GLLB-SC run on zinc-blende gallium(III) nitride, under uniaxial strain of +1.6% in the [110] direction finished: CBM effective mass = 0.18 mₑ [experiment: unstrained GaN (zincblende, F-43m): electron mass 0.15 m_e (band edge)]
r2SCAN+SOC run on KYbBr3 [Pm-3m] finished: CBM effective mass = 0.38 mₑ